First-principles data

According to r²SCAN+rVV10 with HSE06 band edges, an orthorhombic PdGe (111) contact on orthorhombic KCuO2 (010) (remark: this method failed a lab check: a barrier's change between two metals on one substrate) has a Schottky barrier Φn of 0.68 eV and a Schottky barrier Φp of 2.26 eV.

At the r²SCAN+rVV10 with HSE06 band edges level, Re (0001) bonded to Mg-terminated cubic perovskite-type KMgF3 (001) shows a Schottky barrier Φn of 4.45 eV.

At the r²SCAN+rVV10 with HSE06 band edges level, a tetragonal Hf3Ge (110) contact on SiC (110) [F-43m] (remark: this method failed a lab check: a barrier's change between two metals on one substrate) shows a Schottky barrier Φn of 0.50 eV and a Schottky barrier Φp of 1.72 eV.

At the r²SCAN+rVV10 with HSE06 band edges level, monolayer WSi2N4 on Al(100) (remark: this method failed a lab check: a barrier's change between two contacts, against spectra) shows a Schottky barrier Φn of 1.248 eV and a Schottky barrier Φp of 1.446 eV.

At the r²SCAN+rVV10 with HSE06 band edges level, RuAl(110) on Y2O3(110) (bixbyite structure) shows a Schottky barrier Φn of 2.40 eV.

According to r²SCAN+rVV10 with HSE06 band edges, TiN (001) bonded to TiO2 (101) (anatase type) has a Schottky barrier Φn of 0.08 eV.

At the r²SCAN+rVV10 with HSE06 band edges level, Sn(100) on SiO2(0001) (quartz structure) shows a Schottky barrier Φn of 2.01 eV.

According to r²SCAN with HSE06 band edges, Cd2SeTe (001) contacted by NbPt2 (remark: this method failed its lab check) has a Schottky barrier Φn of 0.24 eV and a Schottky barrier Φp of 0.85 eV.